{"compound": "La₂Al₃Sn", "space_group": "#191", "method": "r2SCAN", "conventional cell volume (Z = 2) [Å³]": 315.5}